1. orthorhombic Ca2NiRhN2 [Pmmm]: r²SCAN density 4.83 g/cm³, energy above competing phases 5 meV/atom, cohesive energy 4.71 eV/atom, states at Fermi level 0.42 per eV per atom
2. RbNaCd3O4 [Cm]: r²SCAN density 5.52 g/cm³, cohesive energy 3.10 eV/atom
3. tetragonal RbCdIn7 [P4/mmm]: r²SCAN+rVV10 density 6.56 g/cm³, energy above competing phases 75 meV/atom, cohesive energy 2.37 eV/atom, states at Fermi level 0.45 per eV per atom
4. hexagonal MoB2 [P6_3/mmc]: r²SCAN density 6.84 g/cm³, cohesive energy 6.35 eV/atom, states at Fermi level 0.17 per eV per atom [observed: MoB2 (phase not stated): density = 7.8 g/cm³, cohesive energy = 446.1 kcal/mol, or 6.448 eV per atom (derived from formation enthalpy at 298 K)]
5. rhombohedral NaAu3S2 [R-3m]: r²SCAN density 7.14 g/cm³, energy above competing phases 16 meV/atom, cohesive energy 3.31 eV/atom
6. hexagonal TiRh6Si4 [P-6m2]: r²SCAN density 8.47 g/cm³, cohesive energy 5.94 eV/atom, states at Fermi level 0.42 per eV per atom
7. MnHfN2 [P3m1]: r²SCAN density 8.85 g/cm³, energy above competing phases 1 meV/atom, cohesive energy 6.13 eV/atom
8. CaFe2O2S2 [P21/c]: r²SCAN density 3.25 g/cm³, cohesive energy 4.89 eV/atom
9. tetragonal Na4Mg5Se5Cl4 [I4/mmm]: r²SCAN density 3.29 g/cm³, energy above competing phases 22 meV/atom, cohesive energy 3.43 eV/atom
10. tetragonal Yb2CdPb [P4/mmm]: BEEF-vdW density 9.39 g/cm³, states at Fermi level 0.64 per eV per atom
11. orthorhombic NaLiPd [Pnma]: r²SCAN density 4.09 g/cm³, energy above competing phases 153 meV/atom, cohesive energy 2.37 eV/atom, states at Fermi level 0.18 per eV per atom
12. tetragonal YbMnB4 [P4/mmm]: r²SCAN density 7.16 g/cm³, energy above competing phases 189 meV/atom, cohesive energy 5.43 eV/atom, states at Fermi level 0.38 per eV per atom